hexagonal BaZnSn (space group P6₃/mmc, no. 194) | GGA-PBEsol | unit-cell volume (Z = 2): 182.6 Å³
orthorhombic MgNb₂O₅ (space group Cmcm, no. 63) | MACE-MPA-0 (machine-learned potential) | unit-cell volume: 404.2 Å³ | number of atoms in the cell: 32 | volume per atom: 12.63 Å³
cubic Sc₂AlGa (space group Fm3̄m, no. 225) | r²SCAN | unit cell volume: 302.5 Å³ | number of formula units Z: 4
TiW3 (space group R-3m) | r²SCAN+rVV10+SOC | unit-cell volume (hexagonal axes, 12 atoms): 188.7 Å³